1. KBSe3 (space group Cc, monoclinic): r²SCAN+rVV10 distance to the convex hull 7 meV per atom, cohesive energy of the solid 3.71 eV atom⁻¹, calculated density 3.82 g/cm³
2. AgRhF4 (space group P21/c, monoclinic): r2SCAN meta-GGA distance to the convex hull 4 meV per atom, cohesive energy of the solid 3.58 eV atom⁻¹, calculated density 6.05 g/cm³
3. LiCa2CoH6 (space group Fm-3m, cubic): r2SCAN meta-GGA distance to the convex hull 0.0 meV per atom, cohesive energy of the solid 3.01 eV atom⁻¹, calculated density 2.76 g/cm³
4. Cs3SbBr6 (space group P42/m, tetragonal): r²SCAN+rVV10 distance to the convex hull 0.0 meV per atom, cohesive energy of the solid 2.96 eV atom⁻¹, calculated density 4.40 g/cm³, ΔH_f (incl. SOC) -1.557 eV atom⁻¹
5. Ba2Ca2P2Se (space group I4/mmm, tetragonal): r²SCAN+rVV10 distance to the convex hull 349 meV per atom, cohesive energy of the solid 3.97 eV atom⁻¹, calculated density 3.59 g/cm³
6. Na4BrCl3 (space group Pm-3m, cubic): r2SCAN meta-GGA distance to the convex hull 10 meV per atom, cohesive energy of the solid 3.21 eV atom⁻¹, calculated density 2.49 g/cm³
7. Cs4AgAuI2 (space group P2/m, monoclinic): r²SCAN+rVV10 distance to the convex hull 119 meV per atom, cohesive energy of the solid 2.49 eV atom⁻¹, calculated density 4.30 g/cm³, ΔH_f (incl. SOC) -0.843 eV atom⁻¹
8. Ni3Mo2O8(TeO3) (space group C2/m, monoclinic): r²SCAN+U distance to the convex hull 0.0 meV per atom, calculated density 5.40 g/cm³, ΔH_f (incl. SOC) -1.594 eV atom⁻¹
9. Ni3Mn2Ti(PO4)6 (space group P1, triclinic): r²SCAN+U distance to the convex hull 121 meV per atom, calculated density 3.55 g/cm³
10. FrRu(SO4)2 (space group C2/m, monoclinic): r2SCAN meta-GGA distance to the convex hull 0.0 meV per atom, calculated density 4.56 g/cm³, ΔH_f (incl. SOC) -1.488 eV atom⁻¹
11. BaSn3I8 (space group R-3m, rhombohedral): r²SCAN+rVV10 distance to the convex hull 39 meV per atom, cohesive energy of the solid 2.90 eV atom⁻¹, calculated density 4.79 g/cm³, ΔH_f (incl. SOC) -0.857 eV atom⁻¹
12. Na2MnGeO4 (space group Pc, monoclinic): r²SCAN+U distance to the convex hull 0.0 meV per atom, calculated density 3.56 g/cm³